Calculated properties

r2SCAN+rVV10 predicts that monoclinic Bi2Mg [C2/m, no. 12] has a colour CIELAB (L*) of 86, a colour CIELAB (a*) of 0.00, a colour CIELAB (b*) of -1 and a colour CIELAB (C*) of 1.
r2SCAN gives orthorhombic Ca3Ge4Pt2Rh2 [Immm, no. 71] a colour CIELAB (L*) of 79, a colour CIELAB (a*) of -1, a colour CIELAB (b*) of 4 and a colour CIELAB (C*) of 4.
r2SCAN gives Ca3CuAl4 [Pmmn] a colour CIELAB (L*) of 80, a colour CIELAB (a*) of -1, a colour CIELAB (b*) of 6 and a colour CIELAB (C*) of 6.
r2SCAN gives tetragonal LaSi2Zn2 [I4/mmm, no. 139] a colour CIELAB (L*) of 78, a colour CIELAB (a*) of 5, a colour CIELAB (b*) of 3 and a colour CIELAB (C*) of 6.
r2SCAN predicts that tetragonal Pt3ScZn2 [P4/mmm, no. 123] has a colour CIELAB (L*) of 82, a colour CIELAB (a*) of 0.00, a colour CIELAB (b*) of 8 and a colour CIELAB (C*) of 8.
r2SCAN gives hexagonal NbNi2Sn [P63/mmc, no. 194] a colour CIELAB (L*) of 79, a colour CIELAB (a*) of 1, a colour CIELAB (b*) of 0.00 and a colour CIELAB (C*) of 2.
r2SCAN gives orthorhombic La3Ni2Si3 [Cmcm, no. 63] a colour CIELAB (L*) of 75, a colour CIELAB (a*) of -2, a colour CIELAB (b*) of 0.00 and a colour CIELAB (C*) of 2.
r2SCAN predicts that orthorhombic CuPd3Y3 [Imm2, no. 44] has a colour CIELAB (L*) of 75, a colour CIELAB (a*) of 4, a colour CIELAB (b*) of 0.00 and a colour CIELAB (C*) of 4.
r2SCAN+rVV10 predicts that Ni2PdTe3 [P21/m] has a colour CIELAB (L*) of 78, a colour CIELAB (a*) of 2, a colour CIELAB (b*) of 11 and a colour CIELAB (C*) of 12.
r2SCAN predicts that orthorhombic CeGa [Cmcm, no. 63] has a colour CIELAB (L*) of 78, a colour CIELAB (a*) of -1, a colour CIELAB (b*) of 7 and a colour CIELAB (C*) of 7.
r2SCAN predicts that orthorhombic Au9Ca3Sb2 [Immm, no. 71] has a colour CIELAB (L*) of 84, a colour CIELAB (a*) of -1, a colour CIELAB (b*) of 6 and a colour CIELAB (C*) of 6.
r2SCAN gives orthorhombic AgBa3Pt [Cmmm, no. 65] a colour CIELAB (L*) of 67, a colour CIELAB (a*) of 7, a colour CIELAB (b*) of 13 and a colour CIELAB (C*) of 15.